crystal & space group & method & remark & total spin moment per formula unit [μB] \\
\hline
cubic CePdF$_{6}$ & No. 225 & r2SCAN & the magnetic order is undecided & 2.0 \\